With r²SCAN, we obtain for the Dy 3d level in monoclinic dysprosium oxide (C2/m, monoclinic) (reference: dysprosium, in space group 194) a core-level binding energy shift of -0.85 eV, an initial-state core-level shift of -3.42 eV and a screening contribution to the core-level shift of 2.57 eV.